compound & space group & method & remark & magnetic moment [μB/formula unit] \\
\hline
(C$_{4}$H$_{8}$O$_{2}$)(Cl$_{2}$) & C2/m & HSE06+D3 & - & 0.00 \\
orthorhombic ruthenium diboride & - & DFT-r2SCAN & - & 0.00 \\
TaMnRh2 & P4/mmm & DFT-r2SCAN & doubtful: it relaxed to a cell whose proportions differ from the given one's by over 8%; another spin order may be lower & 3.93 \\
CoFePdNi$_{5}$ & P4/mmm & r²SCAN+rVV10 & another spin order may be lower & 9.20 \\
NaNpO$_{4}$ & C2/m & DFT-r2SCAN & - & 0.00 \\
KZnN & P63/mmc & DFT-r2SCAN & - & 0.00 \\
Ti$_{2}$Pb$_{2}$C & P6$_{3}$/mmc & DFT-PBE & - & 0.00 \\
MnFe$_{6}$Rh & R$\bar{3}$m & DFT-r2SCAN & - & 21.29 \\
TiIr3B4 & P63/m & DFT-r2SCAN & - & 0.00 \\
Cs$_{2}$GeSi & P$\bar{4}$2m & DFT-r2SCAN & - & 0.00 \\
Gd3Ga5O12 & Ia-3d & vdW-DF3-opt2 & in its own antiferromagnetic order & 0.00 \\
Sc$_{2}$RuFeO$_{6}$ & R3 & DFT-PBE & another spin order may be lower & 3.97 \\
Rb$_{4}$CoBr$_{6}$ & Cc & r²SCAN+U+rVV10 & - & 0.00 \\
Nd$_{3}$GaC$_{3}$ & Pmma & r²SCAN+D4 & 4f moments left out & 0.00 \\
cesium tetraiodoaluminate (CsAlI$_{4}$) & I4$_{1}$/a & HSEsol & - & 0.00 \\
EuPtGe3 & I4mm & DFT-r2SCAN & - & 0.00 \\
Sr$_{8}$Ni$_{4}$O$_{15}$ & C2/m & DFT-r2SCAN & - & 0.00 \\
CsRbCa$_{2}$HfNb$_{2}$O$_{10}$ & Pmc2$_{1}$ & DFT-r2SCAN & - & 0.00 \\
indium oxybromide (InOBr) & Pmmn & rev-vdW-DF2 & - & 0.00 \\
Sc$_{2}$Al & P6$_{3}$/mmc & LAK & - & 0.69 \\
Ni$_{3}$Rh$_{3}$Ga & R$\bar{3}$ & DFT-r2SCAN & - & 3.70 \\
Ca2Cu2Ga & Immm & DFT-r2SCAN & - & 0.00 \\
Rb$_{2}$IrF$_{6}$ & P$\bar{3}$m1 & DFT-HSE06 & other calculations of this phase find no net moment & 1.00 \\
B2 MnNi & Pm-3m & DFT-r2SCAN & - & 4.8 \\